At the r2SCAN shifted to the HSE06 gap + spin-orbit coupling level, TlMgAlCl6 (space group P312) shows an onset of direct absorption at 1 per μm of 4.94 eV, a theoretical onset above band gap of 0.06 eV, an onset of direct absorption at 10 per μm of 5.22 eV, a direct absorption at 589 nm of 0.00 per μm and an efficiency of an ideal solar cell 0.5 μm thick by direct absorption of 0.0 %.
According to r2SCAN shifted to the HSE06 gap, CaMg$_{5}$Se$_{6}$ (space group C2/m, #12) has an onset of direct absorption at 1 per μm of 3.47 eV, a theoretical onset above band gap of 0.43 eV, an onset of direct absorption at 10 per μm of 4.38 eV, a direct absorption at 589 nm of 0.00 per μm and an efficiency of an ideal solar cell 0.5 μm thick by direct absorption of 1.2 %.
At the r2SCAN+rVV10 shifted to the HSE06 gap level, C$_{9}$H$_{19}$B$_{10}$N (space group P-1, #2) shows an onset of direct absorption at 1 per μm of 5.19 eV, a theoretical onset above band gap of 0.08 eV, an onset of direct absorption at 10 per μm of 5.19 eV, a direct absorption at 589 nm of 0.00 per μm and an efficiency of an ideal solar cell 0.5 μm thick by direct absorption of 0.0 %.
At the r2SCAN+U shifted to the HSE06 gap level, CaV$_{2}$O$_{4}$ (space group P2$_{1}$/c, #14) shows an onset of direct absorption at 1 per μm of 2.82 eV, a theoretical onset above band gap of 0.11 eV, an onset of direct absorption at 10 per μm of 3.04 eV, a direct absorption at 589 nm of 0.00 per μm and an efficiency of an ideal solar cell 0.5 μm thick by direct absorption of 6.5 %.
According to r2SCAN shifted to the HSE06 gap, TiSnF6 (space group C2/c) has an onset of direct absorption at 1 per μm of 4.24 eV, a theoretical onset above band gap of 0.15 eV, an onset of direct absorption at 10 per μm of 4.38 eV, a direct absorption at 589 nm of 0.00 per μm and an efficiency of an ideal solar cell 0.5 μm thick by direct absorption of 0.0 %.
According to r2SCAN shifted to the HSE06 gap, BaAl$_{2}$O(BO$_{3}$)$_{2}$ (space group R32, #155) has an onset of direct absorption at 1 per μm of 6.78 eV, a theoretical onset above band gap of 0.39 eV, an onset of direct absorption at 10 per μm of 8.07 eV, a direct absorption at 589 nm of 0.00 per μm and an efficiency of an ideal solar cell 0.5 μm thick by direct absorption of 0.0 %.
At the r2SCAN+rVV10 shifted to the HSE06 gap level, CsRbBeCl4 (space group P21/m) shows an onset of direct absorption at 1 per μm of 7.25 eV, a theoretical onset above band gap of 0.28 eV, an onset of direct absorption at 10 per μm of 7.83 eV, a direct absorption at 589 nm of 0.00 per μm and an efficiency of an ideal solar cell 0.5 μm thick by direct absorption of 0.0 %.
At the r2SCAN shifted to the HSE06 gap level, SrHfWO6 (space group P-31c) shows an onset of direct absorption at 1 per μm of 5.17 eV, a theoretical onset above band gap of 0.14 eV, an onset of direct absorption at 10 per μm of 5.31 eV, a direct absorption at 589 nm of 0.00 per μm and an efficiency of an ideal solar cell 0.5 μm thick by direct absorption of 0.0 %.
At the r2SCAN+rVV10 shifted to the HSE06 gap level, NaGeBr$_{3}$ (space group R3c, #161) shows an onset of direct absorption at 1 per μm of 2.86 eV, a theoretical onset above band gap of 0.11 eV, an onset of direct absorption at 10 per μm of 3.40 eV, a direct absorption at 589 nm of 0.00 per μm and an efficiency of an ideal solar cell 0.5 μm thick by direct absorption of 5.9 %.
At the r2SCAN shifted to the HSE06 gap level, KCaBiF$_{6}$ (space group P-6, #174) shows an onset of direct absorption at 1 per μm of 7.05 eV, a theoretical onset above band gap of 0.09 eV, an onset of direct absorption at 10 per μm of 7.07 eV, a direct absorption at 589 nm of 0.00 per μm and an efficiency of an ideal solar cell 0.5 μm thick by direct absorption of 0.0 %.
According to r2SCAN+U shifted to the HSE06 gap, BaBi$_{3}$Fe$_{3}$TiO$_{12}$ (space group R3, #146) has an onset of direct absorption at 1 per μm of 3.61 eV, a theoretical onset above band gap of 0.07 eV, an onset of direct absorption at 10 per μm of 3.83 eV, a direct absorption at 589 nm of 0.00 per μm and an efficiency of an ideal solar cell 0.5 μm thick by direct absorption of 0.8 %.
According to r2SCAN+U shifted to the HSE06 gap, LiCo$_{2}$P$_{3}$O$_{10}$ (space group P2$_{1}$/m, #11) has an onset of direct absorption at 1 per μm of 4.98 eV, a theoretical onset above band gap of 0.30 eV, an onset of direct absorption at 10 per μm of 7.16 eV, a direct absorption at 589 nm of 0.00 per μm and an efficiency of an ideal solar cell 0.5 μm thick by direct absorption of 0.0 %.
According to r2SCAN+rVV10 shifted to the HSE06 gap, Rb3Ce2HoS6 (space group C2/m) (remark: 4f levels left out) has an onset of direct absorption at 1 per μm of 3.02 eV, a theoretical onset above band gap of 0.08 eV, an onset of direct absorption at 10 per μm of 5.42 eV, a direct absorption at 589 nm of 0.00 per μm and an efficiency of an ideal solar cell 0.5 μm thick by direct absorption of 3.7 %.
According to r2SCAN shifted to the HSE06 gap, RbKCu$_{2}$F$_{8}$ (space group I-4, #82) has an onset of direct absorption at 1 per μm of 3.96 eV, a theoretical onset above band gap of 0.05 eV, an onset of direct absorption at 10 per μm of 4.68 eV, a direct absorption at 589 nm of 0.00 per μm and an efficiency of an ideal solar cell 0.5 μm thick by direct absorption of 0.0 %.